First-principles data

Ga3InCa3 (space group C2/m) by r²SCAN → mean net atomic charge of Ca from Bader analysis 1.35 e, mean net atomic charge of In from Bader analysis -0.57 e, mean net atomic charge of Ga from Bader analysis -1.16 e
Cs3Sb (space group P63/mmc) by r2SCAN+rVV10 → mean net atomic charge of Cs from Bader analysis 0.63 e, mean net atomic charge of Sb from Bader analysis -1.90 e
RbCuGaF6 (space group C2) by r2SCAN+U → mean net atomic charge of Rb from Bader analysis 0.94 e, mean net atomic charge of Cu from Bader analysis 1.44 e, mean net atomic charge of Ga from Bader analysis 2.19 e, mean net atomic charge of F from Bader analysis -0.76 e
InZn5 (space group C2/m) by r²SCAN → mean net atomic charge of Zn from Bader analysis -0.01 e, mean net atomic charge of In from Bader analysis 0.07 e
Ga2In2Ge (space group P4/mbm) by r²SCAN → mean net atomic charge of In from Bader analysis 0.22 e, mean net atomic charge of Ga from Bader analysis -0.03 e, mean net atomic charge of Ge from Bader analysis -0.37 e
In4Zr5Mg (space group P4/mmm) by r²SCAN → mean net atomic charge of Mg from Bader analysis 1.15 e, mean net atomic charge of Zr from Bader analysis 0.47 e, mean net atomic charge of In from Bader analysis -0.87 e
Al2Ga2Ba3 (space group Immm) by r²SCAN → mean net atomic charge of Ba from Bader analysis 1.14 e, mean net atomic charge of Ga from Bader analysis -1.76 e, mean net atomic charge of Al from Bader analysis 0.05 e
AlGa5Y (space group P4/mmm) by r²SCAN → mean net atomic charge of Y from Bader analysis 1.45 e, mean net atomic charge of Ga from Bader analysis -0.49 e, mean net atomic charge of Al from Bader analysis 1.00 e
Ga2CoSc (space group Cmcm) by r²SCAN → mean net atomic charge of Sc from Bader analysis 1.56 e, mean net atomic charge of Co from Bader analysis -0.90 e, mean net atomic charge of Ga from Bader analysis -0.33 e
CaB4O7 (space group Pmn21) by r²SCAN → mean net atomic charge of Ca from Bader analysis 1.69 e, mean net atomic charge of B from Bader analysis 2.44 e, mean net atomic charge of O from Bader analysis -1.63 e
TlK3Cs2Br6 (space group C2/m) by r2SCAN+rVV10 → mean net atomic charge of Cs from Bader analysis 0.82 e, mean net atomic charge of K from Bader analysis 0.84 e, mean net atomic charge of Tl from Bader analysis 0.68 e, mean net atomic charge of Br from Bader analysis -0.81 e
Mg3VO4 (space group P2/c) by r2SCAN+U → mean net atomic charge of Mg from Bader analysis 1.75 e, mean net atomic charge of V from Bader analysis 1.45 e, mean net atomic charge of O from Bader analysis -1.67 e
Na3POS3 (space group Cmc21) by r²SCAN → mean net atomic charge of Na from Bader analysis 0.87 e, mean net atomic charge of P from Bader analysis 2.31 e, mean net atomic charge of O from Bader analysis -1.58 e, mean net atomic charge of S from Bader analysis -1.12 e
Fr2KInBi2 (space group Ibam) by r2SCAN+rVV10 → mean net atomic charge of Fr from Bader analysis 0.67 e, mean net atomic charge of K from Bader analysis 0.71 e, mean net atomic charge of In from Bader analysis 0.29 e, mean net atomic charge of Bi from Bader analysis -1.17 e
C3H9HgI3S (space group P21/c) by r2SCAN+rVV10 → mean net atomic charge of Hg from Bader analysis 0.45 e, mean net atomic charge of C from Bader analysis -0.18 e, mean net atomic charge of H from Bader analysis 0.10 e, mean net atomic charge of S from Bader analysis 0.39 e, mean net atomic charge of I from Bader analysis -0.40 e
Co2FeAl (space group P4/mmm) by r²SCAN → mean net atomic charge of Co from Bader analysis -1.10 e, mean net atomic charge of Fe from Bader analysis 0.24 e, mean net atomic charge of Al from Bader analysis 1.96 e
AuPd2Zr (space group Pmmn) by r²SCAN → mean net atomic charge of Zr from Bader analysis 1.83 e, mean net atomic charge of Pd from Bader analysis -0.54 e, mean net atomic charge of Au from Bader analysis -0.75 e
NbLaSr2O6 (space group P21/c) by r²SCAN → mean net atomic charge of Sr from Bader analysis 1.61 e, mean net atomic charge of La from Bader analysis 2.10 e, mean net atomic charge of Nb from Bader analysis 2.87 e, mean net atomic charge of O from Bader analysis -1.37 e
InPO4 (space group Pnma) by r²SCAN → mean net atomic charge of In from Bader analysis 2.11 e, mean net atomic charge of P from Bader analysis 3.89 e, mean net atomic charge of O from Bader analysis -1.50 e
In2Li2GeSe6 (space group Cc) by r2SCAN+rVV10 → mean net atomic charge of Li from Bader analysis 0.90 e, mean net atomic charge of In from Bader analysis 1.16 e, mean net atomic charge of Ge from Bader analysis 1.05 e, mean net atomic charge of Se from Bader analysis -0.86 e
CaCo4(TeO3)4Cl2 (space group C2/c) by r2SCAN+U+rVV10 → mean net atomic charge of Ca from Bader analysis 1.63 e, mean net atomic charge of Co from Bader analysis 1.43 e, mean net atomic charge of Te from Bader analysis 2.32 e, mean net atomic charge of Cl from Bader analysis -0.73 e, mean net atomic charge of O from Bader analysis -1.27 e
In3Ag12Mg (space group P4/mmm) by r²SCAN → mean net atomic charge of Mg from Bader analysis 1.57 e, mean net atomic charge of Ag from Bader analysis -0.24 e, mean net atomic charge of In from Bader analysis 0.43 e
PdNi3Fe4 (space group Pmma) by r²SCAN → mean net atomic charge of Fe from Bader analysis 0.38 e, mean net atomic charge of Ni from Bader analysis -0.28 e, mean net atomic charge of Pd from Bader analysis -0.70 e
Ga4AgCu3Ca2 (space group P-4m2) by r²SCAN → mean net atomic charge of Ca from Bader analysis 1.40 e, mean net atomic charge of Cu from Bader analysis -0.53 e, mean net atomic charge of Ag from Bader analysis -0.55 e, mean net atomic charge of Ga from Bader analysis -0.16 e